Calculated properties

Q: What does r2SCAN+rVV10 give for C$_{5}$H$_{12}$CuN$_{2}$O$_{4}$ [P$\bar{1}$, No. 2]?
A: The single-crystal elastic constant C45 is 2.5 GPa, the single-crystal elastic constant C46 is 0.5 GPa and the single-crystal elastic constant C56 is -0.7 GPa.